InS (Pnnm), electrons by HSE06 + SOC -> absolute Seebeck coefficient S(T = 300 K) at doping level N = 1e+18 cm⁻³ -434 uV/K, absolute Seebeck coefficient S(T = 300 K) at doping level N = 1e+19 cm⁻³ -242 uV/K, absolute Seebeck coefficient S(T = 300 K) at doping level N = 1e+20 cm⁻³ -88 uV/K
FeHf₂Zn (P4/mmm) by r²SCAN -> absorptive part ε2 of the interband dielectric function averaged from 800 to 2500 nm 25